DFT results

With MACE-MPA-0 (machine-learned potential), we obtain for SrLaSi2 (Pmc21) a unit cell volume (8 atoms) of 210.2 Å³.
With DFT-PBE, we obtain for rock-salt HfC (Fm-3m) a unit cell volume (Z = 4) of 101.1 Å³.
With DFT (r2SCAN), we obtain for wurtzite LiCl a unit cell volume (Z = 2) of 81.80 Å³.
Calculations on TaGaO4 (Pnc2) with hybrid DFT (HSE06) yield a cell volume V (Z = 2) of 127.5 Å³ and a volume per atom of 10.62 Å³.
With DFT-PBEsol, we obtain for Ag5F4I (I4/m) a volume of the conventional unit cell of 334.2 Å³, a number of atoms in the cell of 20 and a volume per atom of 16.71 Å³.
With PET-MAD-S 1.6 (machine-learned potential), we obtain for MgCuSb (P63/mmc) a cell volume V of 123.0 Å³ and a number of atoms in the cell of 6.
Calculations on Be3W3H16C4O12 (P-43n) with r2SCAN+rVV10 yield a cell volume of 847.4 Å³ and a number of formula units Z of 2.
Calculations on Cr2TbB6 (Immm) with DFT-PBE yield a unit cell volume (18 atoms) of 165.4 Å³.
With DFT (r2SCAN), we obtain for Ta3Zr3C (Fd-3m) a cell volume V of 2053 Å³ and a number of atoms in the cell of 112.
Calculations on Al5FeCu4 (P4/mmm) with DFT-PBEsol yield a unit-cell volume of 125.7 Å³ and a number of atoms in the cell of 10.
With hybrid DFT (HSE06), we obtain for NbZrPb2O6 (R3m) a cell volume (hexagonal axes) of 418.1 Å³ and a number of formula units Z of 3.
With AM05, we obtain for AuSc (R-3m) a unit cell volume (hexagonal axes) of 113.0 Å³, a number of atoms in the cell of 6 and a volume per atom of 18.84 Å³.
With r2SCAN+rVV10, we obtain for CrCu2S4 (I-42m) a volume of the conventional unit cell of 270.8 Å³ and a number of formula units Z of 2.
With r2SCAN+rVV10, we obtain for Bi3InBa2 (Pnma) a unit cell volume of 884.4 Å³ and a number of formula units Z of 4.
Calculations on Pt3Co4Ni3 (P3m1) with vdW-DF2 yield a unit-cell volume of 138.1 Å³ and a number of atoms in the cell of 10.
Calculations on AgIn2AsSe2 (I-4m2) with r2SCAN+rVV10 yield a unit cell volume (Z = 2) of 333.6 Å³ and a volume per atom of 27.80 Å³.
With hybrid DFT (HSE06), we obtain for V2MgO3 (C2/m) a unit-cell volume (Z = 2) of 116.5 Å³.
Calculations on ZrSi3O8 (C2) with MACE-MPA-0 (machine-learned potential) yield a unit cell volume (24 atoms) of 437.5 Å³.
Calculations on A15 BiNb3 with DFT (LDA) yield a unit-cell volume (Z = 2) of 147.0 Å³.
Calculations on LaMg3 (P63/mmc) with DFT-PBEsol yield a unit cell volume (Z = 2) of 213.1 Å³ and a volume per atom of 26.64 Å³.
With r2SCAN+rVV10, we obtain for GaSm6Tl7Se14 (R-3) a cell volume V (hexagonal axes, Z = 3) of 2438 Å³.
Calculations on Ba2Pd2Zn (R-3m) with r2SCAN+rVV10 yield a unit cell volume (hexagonal axes) of 493.0 Å³ and a number of formula units Z of 3.
Calculations on La2Ag4PbGa (R-3m) with PET-MAD-S 1.6 (machine-learned potential) yield a unit cell volume (hexagonal axes) of 553.3 Å³ and a number of atoms in the cell of 24.
With hybrid DFT (HSE06), we obtain for IrCoTi2Zr2Si4 (C222) a conventional cell volume (Z = 2) of 312.8 Å³.